rhombohedral Cs3Ac3USe8 (space group No. 166) | r²SCAN+rVV10 | 5f-projected electron count per U site in the occupied bands 2.9 | U 5f-band center vs. VBM (occupied states) -0.59 eV | 4p-projected electron count per Se site in the occupied bands 4.7 | Se 4p-band center vs. VBM (occupied states) -1.96 eV
Pb4(BO3)2(SO4) (space group P21/c) | r²SCAN | 6s-projected electron count per Pb site in the occupied bands 1.9 | Pb 6s-band center vs. VBM (occupied states) -5.37 eV | 6p-projected electron count per Pb site in the occupied bands 0.9 | Pb 6p-band center vs. VBM (occupied states) -3.29 eV | 2p-projected electron count per B site in the occupied bands 1.0 | B 2p-band center vs. VBM (occupied states) -4.48 eV
Ruddlesden-Popper Sr2ZrO4 (space group I4/mmm) | r²SCAN | 4d-projected electron count per Zr site in the occupied bands 1.8 | Zr 4d-band center vs. VBM (occupied states) -2.87 eV | 2p-projected electron count per O site in the occupied bands 5.2 | O 2p-band center vs. VBM (occupied states) -1.55 eV
orthorhombic LaPdZn2 (space group No. 63) | r²SCAN | 3d-projected electron count per Zn site in the occupied bands 10 | occupied Zn 3d band centre relative to E_F -7.30 eV
tetragonal FrGdS4 (space group No. 125) | r²SCAN+rVV10 | 5d-projected electron count per Gd site in the occupied bands 1.9 | 4f-projected electron count per Gd site in the occupied bands 7.1 | Gd 4f-band center vs. VBM (occupied states) -4.91 eV | 3p-projected electron count per S site in the occupied bands 4.5 | S 3p-band center vs. VBM (occupied states) -3.31 eV
orthorhombic La2AgZn5 (space group No. 63) | r²SCAN | 3d-projected electron count per Zn site in the occupied bands 10 | occupied Zn 3d band centre relative to E_F -7.32 eV
Rb3SI (space group Pnma) | r²SCAN+rVV10 | 4p-projected electron count per Rb site in the occupied bands 6.0 | Rb 4p-band center vs. VBM (occupied states) -10.97 eV | 3p-projected electron count per S site in the occupied bands 5.4 | S 3p-band center vs. VBM (occupied states) -0.22 eV | 5p-projected electron count per I site in the occupied bands 5.7 | I 5p-band center vs. VBM (occupied states) -2.66 eV
cubic Co7Ga (space group No. 225) | r²SCAN | 3d-projected electron count per Co site in the occupied bands 7.8 | occupied Co 3d band centre relative to E_F -2.70 eV | 4s-projected electron count per Ga site in the occupied bands 1.3 | occupied Ga 4s band centre relative to E_F -8.10 eV | 4p-projected electron count per Ga site in the occupied bands 2.8 | occupied Ga 4p band centre relative to E_F -4.63 eV
triclinic C18H13Br3N2O (space group No. 2) | r²SCAN+rVV10 | 2p-projected electron count per N site in the occupied bands 3.4 | N 2p-band center vs. VBM (occupied states) -4.75 eV | 4p-projected electron count per Br site in the occupied bands 5.1 | Br 4p-band center vs. VBM (occupied states) -2.21 eV
tetragonal La2RuAuN (space group No. 123) | r²SCAN | 5d-projected electron count per La site in the occupied bands 2.0 | occupied La 5d band centre relative to E_F -2.71 eV | 4f-projected electron count per La site in the occupied bands 0.2 | occupied La 4f band centre relative to E_F -2.39 eV | 4d-projected electron count per Ru site in the occupied bands 6.9 | occupied Ru 4d band centre relative to E_F -2.40 eV
tetragonal LaCu4Si3 (space group No. 123) | r²SCAN | 5d-projected electron count per La site in the occupied bands 2.5 | occupied La 5d band centre relative to E_F -2.80 eV | 4f-projected electron count per La site in the occupied bands 0.2 | occupied La 4f band centre relative to E_F -2.13 eV | 3d-projected electron count per Cu site in the occupied bands 9.7 | occupied Cu 3d band centre relative to E_F -3.40 eV
TiNb2 (space group I4/mmm) | r²SCAN | 3d-projected electron count per Ti site in the occupied bands 2.8 | occupied Ti 3d band centre relative to E_F -1.21 eV | 4d-projected electron count per Nb site in the occupied bands 4.4 | occupied Nb 4d band centre relative to E_F -1.64 eV
tetragonal Mg5Ag3 (space group No. 140) | r²SCAN | 4d-projected electron count per Ag site in the occupied bands 9.9 | occupied Ag 4d band centre relative to E_F -5.47 eV
CrMnAlC (space group P-3m1) | r²SCAN | 2p-projected electron count per C site in the occupied bands 3.2 | occupied C 2p band centre relative to E_F -5.35 eV
hexagonal Gd3Ni7B2 (space group No. 194) | r²SCAN | 5d-projected electron count per Gd site in the occupied bands 2.4 | occupied Gd 5d band centre relative to E_F -2.80 eV | 4f-projected electron count per Gd site in the occupied bands 7.1 | occupied Gd 4f band centre relative to E_F -5.13 eV | 3d-projected electron count per Ni site in the occupied bands 8.8 | occupied Ni 3d band centre relative to E_F -2.39 eV
orthorhombic Rb4AuO (space group No. 63) | r²SCAN+rVV10 | 4p-projected electron count per Rb site in the occupied bands 6.0 | occupied Rb 4p band centre relative to E_F -12.63 eV | 5d-projected electron count per Au site in the occupied bands 9.9 | occupied Au 5d band centre relative to E_F -4.19 eV | 2p-projected electron count per O site in the occupied bands 5.4 | occupied O 2p band centre relative to E_F -1.52 eV